Calculated properties

monoclinic Ti3O3N2 in Cm, No. 8 | r²SCAN | calculated E_g^dir 2.08 eV
trigonal Li2Mg6Pd in P-3m1, No. 164 | r²SCAN | interband ε_2 at 0.5 eV 76 | interband ε_2 at 0.75 eV 22 | interband ε_2 at 1 eV 13 | interband ε_2 at 1.25 eV 15 | interband ε_2 at 1.5 eV 20 | interband ε_2 at 2 eV 17
monoclinic Ca2ZnAsP in P2_1/m, No. 11 | HSE | calculated E_g^dir 1.14 eV | calculated SOC-corrected band gap 1.10 eV
AgAl(S1−xSex)2 (x = 0.75) in I-42d, No. 122, configurationally random alloy | r²SCAN | heat of formation -0.78 eV atom⁻¹
monoclinic ordered GeSe0.75Te0.25 in Pm, No. 6 | rSCAN | electron band mass 0.28 m_0
alpha-quartz SiO2 in P3_221, No. 154, complex formed by an As-for-Si substitution and a Ga-for-Si substitution (AsSi–GaSi) | r²SCAN | metastable ε(0/−) − E_v 4.59 eV | metastable ε(−/2−) − E_v 4.53 eV
cubic NiSnSe in P2_13, No. 198 | r²SCAN | DOS at the Fermi level (SOC included) 0.19 per eV per atom
AgPdSe2 in R3m | r²SCAN | interband ε_2 at 3 eV 5.3 | interband ε_2 at 5 eV 5.0
Mg2MnTaO6 in P21/m | r2SCAN+U shifted to the HSE06 gap | calculated optical absorption onset relative to E_g 0.47 eV | direct absorption onset at α = 10 μm⁻¹ 3.85 eV | direct absorption coefficient at 589 nm 0.00 per μm | maximum theoretical PV efficiency for a 0.5-micrometer-thick absorber (direct absorption only) 5.7 %
Cu6MoO8 in Pm-3 | r2SCAN+U | shortest Cu–O distance 1.93 angstrom | shortest Mo–O distance 2.18 angstrom
Ba2OHI in P1 | MACE-MPA-0 (machine-learned potential) | volume per atom 30.6 Å³ per atom
tetragonal Ca4PbSn in P4/mmm, No. 123 | r²SCAN | electric field gradient V_zz at Sn -0.147 ×10²¹ V/m² | asymmetry parameter of the electric field gradient at Sn 0.00
Tl2Hf(BO3)2 in R-3m | r2SCAN+SOC | magnitude of the valence-band spin splitting 0.00 meV | k-linear spin-splitting coefficient of the valence band 0.00 eV Å | SOC-induced conduction-band spin splitting 0.00 meV | conduction-band spin-splitting constant α 0.00 eV Å
monoclinic GeN4H10F6 in P2_1/c, No. 14 | r2SCAN+rVV10 | electron effective mass for density of states calculations 1.2 m_0 | effective density of states at the conduction band edge at 300 K 3.5e+19 cm^-3 | energy distance from the lowest conduction band to the next 0.35 eV | hole effective mass 7.1 m_0 | density of states effective mass of holes 9.0 m_0 | valence band effective density of states N_v at 300 K 6.7e+20 cm^-3
tetragonal ScPt7P2 in I4/mmm, No. 139 | r²SCAN | DOS at the Fermi level (SOC included) 0.26 per eV per atom | binding energy per atom relative to free atoms (SOC included) 5.37 eV atom⁻¹
orthorhombic MgMnSnO4 in Imma, No. 74 | r2SCAN+U | Pugh's ratio B/G 2.29 | longitudinal elastic wave velocity (v_l) 6.66 km/s | transverse acoustic velocity 3.50 km/s | Debye-averaged speed of sound 3.91 km/s | Debye temperature (Θ_D) 507 K | κ_L,min 1.4 W m-1 K-1
SnxPt1−xSe2 (x = 0.952) in P-3m1, No. 164, configurationally random alloy | r2SCAN+rVV10 | mean separation between nearest-neighbor tin and selenium atoms 2.71 angstrom | mean separation between nearest-neighbor platinum and selenium atoms 2.52 angstrom
CuCl(110) on an AlN(11-20) substrate | r2SCAN+rVV10 with HSE06 band edges | valence-band offset (CuCl minus AlN) 1.68 eV | conduction-band offset (CuCl minus AlN) -1.60 eV
NiAs2O4 in P42/mbc, at 300 K | r2SCAN+U | upper cut-off frequency enclosing 50% of the integrated spectral thermal conductivity κ(ω) for 100 nm grains 67 cm⁻¹ | upper cut-off frequency enclosing 90% of the integrated spectral thermal conductivity κ(ω) for 100 nm grains 256 cm⁻¹
monoclinic Zn(NH3)2(NH2)Br in P2_1/c, No. 14 | r2SCAN+SOC | magnitude of the valence-band spin splitting 0.00 meV | k-linear spin-splitting coefficient of the valence band 0.00 eV Å | SOC-induced conduction-band spin splitting 0.00 meV | conduction-band spin-splitting constant α 0.00 eV Å
tetragonal Y2CoRuSi2 in P-4m2, No. 115 | r²SCAN | mean sphere-integrated spin moment per Co atom 0.10 μB | mean sphere-integrated spin moment per Ru atom 0.05 μB
tetragonal Sr2Ag3InGa4 in P-4m2, No. 115 | r²SCAN | spectral extent of optical hyperbolicity 0.00 eV | average interband contribution to Im(ε) in the 800–2500 nm range 36
tetragonal TiV2Cu in P4mm, No. 99 | r²SCAN | heat of formation -0.01 eV atom⁻¹
rhombohedral TiV4CrGa2 in R3m, No. 160, double counting: fixed, bands: pbesol, kelvin: 600 | PBEsol+DMFT at 600 K with a fixed double counting, paramagnetic | DMFT gap in the paramagnetic phase 0.0 eV | DMFT mass renormalization 1.99 | electronic specific heat coefficient γ per formula unit from dynamical mean-field theory 19.5 mJ/(mol K²) | largest long-lived local moment of the paramagnet along a single axis from dynamical mean-field theory 1.79 μB | largest single-axis instantaneous local moment from dynamical mean-field theory 2.75 μB